First-principles data

## stibnite-type Bi2S3, neutral vacancy on the sulfur sublattice, site 4c at 0.38 0.25 0.56, S-rich
r²SCAN+rVV10 results
formation energy of the unrelaxed defect: 2.20 eV
ΔM_tot: 0.0 μB

## kiddcreekite Cu6SnWS8, neutral vacancy on the sulfur sublattice, site 16e at 0.38 0.38 0.38, S-rich
r2SCAN results
formation energy of the unrelaxed defect: 3.15 eV
ΔM_tot: 0.0 μB